First-principles data

| Crystal | Space group | Theory | Result |
|---|---|---|---|
| In1 Ru6 V5 | Immm | r²SCAN | number of electrons in occupied 3d states per V atom 3.7; occupied V 3d band center relative to the Fermi level -2.71 eV; number of electrons in occupied 4d states per Ru atom 7.3; occupied Ru 4d band center relative to the Fermi level -3.31 eV; number of electrons in occupied 5s states per In atom 1.1; occupied In 5s band center relative to the Fermi level -7.28 eV |
| Cs2 Cu3 K1 P2 | R-3m | HSE | computed direct band gap 2.11 eV; computed Eg (with SOC) 2.11 eV |